Calculated properties

r2SCAN+rVV10 gives CrBa3S5 (P6_3/mcm) a states at the Fermi level per eV per atom of its element (Ba 5d) of 0.014, a states at the Fermi level per eV per atom of its element (Cr 3d) of 0.009 and a states at the Fermi level per eV per atom of its element (S 3p) of 0.10.
r2SCAN gives TaNbVRu (F-43m) a states at the Fermi level per eV per atom of its element (Ta 5d) of 0.31, a states at the Fermi level per eV per atom of its element (Nb 4d) of 0.33, a states at the Fermi level per eV per atom of its element (V 3d) of 0.75 and a states at the Fermi level per eV per atom of its element (Ru 4d) of 0.21.
r2SCAN+rVV10 gives AlCsSi (P4/nmm) a states at the Fermi level per eV per atom of its element (Al 3p) of 0.052 and a states at the Fermi level per eV per atom of its element (Si 3p) of 0.35.
r2SCAN+rVV10 predicts that Bi2AuBa5O (P4/mmm) has a states at the Fermi level per eV per atom of its element (Ba 5d) of 0.36, a states at the Fermi level per eV per atom of its element (Au 5d) of 0.013, a states at the Fermi level per eV per atom of its element (Bi 6s) of 0.003, a states at the Fermi level per eV per atom of its element (Bi 6p) of 0.064 and a states at the Fermi level per eV per atom of its element (O 2p) of 0.005.